Calculated properties

MnRu3Ir2 in P2/m was studied in vdW-DF-C09 (remark: another spin order may be lower), where its magnetic moment equals 1.26 μB/formula unit.

Within r²SCAN, RhCdH3 in Pm-3m is found to have a total spin moment of 0.00 μB/formula unit.

Within r²SCAN, CoNi2AuAl4 in #166 is found to have a magnetic moment of 0.00 μB/formula unit.

Na2NiPdF6 in #14 was studied in PBE, where its magnetic moment equals 0.00 μB/formula unit.

Within r2SCAN+U, Zn4Fe19O32 in #8 is found to have a net moment of 64.00 μB/formula unit.

Sr2FeRhO6 in #187 was studied in r²SCAN, where its total spin moment per formula unit equals 0.00 μB.

Within HISS, CeRuAsO in #129 is found to have a total magnetic moment of 1.07 μB per formula unit.

Within r²SCAN, hcp PtH is found to have a net magnetic moment of 0.00 μB/formula unit.